Simulation summary

compound  space group  system  theory  remark  result
LaYTe3  Cmcm, #63  I_Te center, site 4c at 0 0.91 0.25  HSE06 hybrid DFT  -  trap level E_t − E_v (+/0) 0.55 eV; trap depth E_c − E_t (+/0) 0.02 eV
amorphous TeO2  -  F_i center, mean over sites  r2SCAN meta-GGA  the same calculation in HSE06 failed its lab check; a learned potential made the glass  trap level E_t − E_v (0/-) 0.37 eV
hexagonal La2O3  P-3m1  N on O's site next to a vacancy of O  HSE06 hybrid DFT  N_O–v_O(+6) has rearranged away from the named sites; N_O–v_O(+6) may not be converged; a level of N_O–v_O may be missing  trap level E_t − E_v (6+/4+) 1.54 eV; trap depth E_c − E_t (6+/4+) 3.77 eV
AgInSeS  Cc, #9  Ag_In center  r²SCAN+rVV10 with HSE06 band edges  further charges may be stable  trap level E_t − E_v (-/2-) 1.08 eV; trap depth E_c − E_t (-/2-) 0.14 eV
orthorhombic silicon phosphide  -  S_P center, site 4a at 0 0.0 0.64  r²SCAN+rVV10 with HSE06 band edges  -  trap level E_t − E_v (+/-) 1.52 eV; trap depth E_c − E_t (+/-) 0.35 eV
SrLaSbTe  R3m, #160  V_Sr center  r²SCAN+rVV10 with HSE06 band edges  -  trap level E_t − E_v (2+/2-) 0.31 eV; trap depth E_c − E_t (2+/2-) 0.60 eV
ZnPdF6  R-3, #148  Li_Zn center  DD-RSH-CAM  further charges may be stable  trap level E_t − E_v (0/-) 2.20 eV; trap depth E_c − E_t (0/-) 4.51 eV
CuInSeS  Cc, #9  Co_Cu center  r²SCAN with HSE06 band edges  further charges may be stable  trap level E_t − E_v (+/0) 0.93 eV; trap depth E_c − E_t (+/0) 0.07 eV
ordered SiSe0.5S1.5  Cm, #8  F_Se center  DD-RSH-CAM  -  trap level E_t − E_v (+/0) 1.84 eV; trap depth E_c − E_t (+/0) 2.62 eV; trap level E_t − E_v (0/-) 3.06 eV; trap depth E_c − E_t (0/-) 1.40 eV
SrCa2BiN  P4/mmm, #123  C_N center  r²SCAN+rVV10 with HSE06 band edges  -  trap level E_t − E_v (0/-) 0.82 eV; trap depth E_c − E_t (0/-) 0.01 eV
brannerite-type zinc metavanadate  -  O_i center  HSE06 hybrid DFT  -  trap level E_t − E_v (+/0) 1.39 eV; trap depth E_c − E_t (+/0) 2.43 eV; trap level E_t − E_v (0/2-) 2.90 eV; trap depth E_c − E_t (0/2-) 0.92 eV
BaPdS2  Cmcm  Ba vacancy  HSE06 hybrid DFT  -  trap level E_t − E_v (0/2-) 0.61 eV; trap depth E_c − E_t (0/2-) 0.59 eV
Ge3SeS2  P2_1/m, #11  As_Ge center, site 2e at 0.34 0.25 0.83  HSE06 hybrid DFT  further charges may be stable  trap level E_t − E_v (+/-) 0.70 eV; trap depth E_c − E_t (+/-) 0.19 eV
BiI3 (bismuth triiodide)  P-31m, #162  Bi_i center  r²SCAN+rVV10 with HSE06 band edges  further charges may be stable  trap level E_t − E_v (3+/+) 1.71 eV; trap depth E_c − E_t (3+/+) 1.18 eV; trap level E_t − E_v (+/-) 1.75 eV; trap depth E_c − E_t (+/-) 1.13 eV
NaHf2(AsO4)3  R-3c, #167  H_i center  r²SCAN with HSE06 band edges  -  trap level E_t − E_v (+/-) 3.60 eV; trap depth E_c − E_t (+/-) 2.60 eV
Sr3Sc2O6  I4/mmm  N on O's site, site 4e at 0 0 0.3  HSE06 hybrid DFT  -  trap level E_t − E_v (2+/+) 1.24 eV; trap depth E_c − E_t (2+/+) 2.80 eV; trap level E_t − E_v (+/0) 1.29 eV; trap depth E_c − E_t (+/0) 2.76 eV; trap level E_t − E_v (0/-) 1.65 eV; trap depth E_c − E_t (0/-) 2.40 eV
rutile titanium dioxide  -  Ta_i center  DD-RSH-CAM  -  trap level E_t − E_v (5+/4+) 3.29 eV; trap depth E_c − E_t (5+/4+) 0.78 eV
CuInZrSe3  Cmcm, #63  V_Se center, site 8f at 0 0.37 0.05  HSE06 hybrid DFT  further charges may be stable  trap level E_t − E_v (2+/0) 0.56 eV; trap depth E_c − E_t (2+/0) 0.23 eV
amorphous Si4N2O5  -  O_N center, mean over sites  r2SCAN meta-GGA  the same calculation in HSE06 failed its lab check in oxides; a learned potential made the glass  trap level E_t − E_v (+/0) 2.29 eV; trap level E_t − E_v (0/-) 3.10 eV
Sr4Cu2O7  P2_1/c, #14  V_Cu center  r²SCAN with HSE06 band edges  -  trap level E_t − E_v (0/-) 1.44 eV; trap depth E_c − E_t (0/-) 0.74 eV
α-PbO2-type germania  -  Li_i center  HSE06 hybrid DFT  -  trap level E_t − E_v (+/0) 3.96 eV; trap depth E_c − E_t (+/0) 0.02 eV
AgAsTeO6  P-31c, #163  Sr_Ag center  r²SCAN with HSE06 band edges  further charges may be stable  trap level E_t − E_v (+/0) 2.05 eV; trap depth E_c − E_t (+/0) 0.06 eV
beta-silicon nitride  -  (Si_N + Ge_Si) complex  PBE0  some electrons of Ge_Si–Si_N(-3) may be the host's own; Ge_Si–Si_N can rearrange into a lower defect  trap level E_t − E_v (-/3-) 5.83 eV
TiSn3O8  Immm, #71  O_i center  HSE06 hybrid DFT  further charges may be stable  trap level E_t − E_v (0/2-) 2.76 eV; trap depth E_c − E_t (0/2-) 1.02 eV